Calculated properties

Calculations on In on Au's site in AuInS in P21/c with r²SCAN with HSE06 band edges yield a transition level above valence band (+2/+1) of 0.93 eV, a transition level below conduction band (+2/+1) of 0.46 eV, a transition level above valence band (+1/0) of 0.99 eV and a transition level below conduction band (+1/0) of 0.40 eV.
Calculations on a F vacancy (V_F) in BABF in P-62c (under the most favorable growth conditions for the defect) with r²SCAN with HSE06 band edges (remark: further charges may be stable) yield a formation energy with Fermi level at valence band top (charge +1) of -4.21 eV, a formation energy with Fermi level at valence band top (charge 0) of 1.84 eV and a formation energy with Fermi level at valence band top (charge -1) of 8.31 eV.
With r²SCAN+SOC, we obtain for SrCaO2 in P4/mmm a valence split off energy of 0.076 eV, a valence spin splitting of 0.00 meV, a valence spin splitting coefficient α of 0.00 eV Å, a conduction spin splitting of 0.00 meV and a conduction spin splitting coefficient α of 0.00 eV Å.
With HSE, we obtain for a Te vacancy (V_Te) in SbAsTeSe2 in R3m (remark: further charges may be stable) a transition level above valence band (+2/+1) of 0.48 eV, a transition level below conduction band (+2/+1) of 0.00 eV, a transition level above valence band (+1/0) of 0.48 eV and a transition level below conduction band (+1/0) of 0.00 eV.
Calculations on Li3Ru2O6 in C2/m with r²SCAN yield a distance to the next valence band of its spin of 0.37 eV.
Calculations on KPu2I6 in P-31m with r²SCAN+U yield a mean Bader charge (K) of 0.86 e, a mean Bader charge (Pu) of 1.65 e and a mean Bader charge (I) of -0.69 e.
Calculations on Pt2GeO6 in C2/m with r²SCAN+rVV10 shifted to the HSE06 gap yield a refractive index at 589 nm (at 40° from c) of 2.08, a refractive index at 589 nm (along b) of 2.57 and a refractive index at 589 nm (at 45° from a) of 2.64.
With r²SCAN, we obtain for YSc2HfAs4 in P2/m a formation energy of -1.53 eV per atom.
With r²SCAN+rVV10, we obtain for MgBe2Te3 in Cc an isochoric specific heat at 298 K of 0.308 J/(g K).
Calculations on a (110)-oriented surface of Cd3BeTe4 in P-43m (Te termination above 2 Cd, from the bulk band edges) with r²SCAN+rVV10 yield a surface electron affinity of 3.76 eV.
Calculations on Mg2HfZrN4 in P2/m (temperature: 600 K) with r²SCAN yield a lattice thermal conductivity (a) of 4.5 W/(m K), a lattice thermal conductivity (b) of 6.9 W/(m K) and a lattice thermal conductivity (c) of 6.1 W/(m K).
With r²SCAN, we obtain for Cu2TeS in P-4m2 a states at the Fermi level per eV per atom of its element (Cu 3d) of 0.37, a states at the Fermi level per eV per atom of its element (Te 5s) of 0.016, a states at the Fermi level per eV per atom of its element (Te 5p) of 0.92 and a states at the Fermi level per eV per atom of its element (S 3p) of 0.49.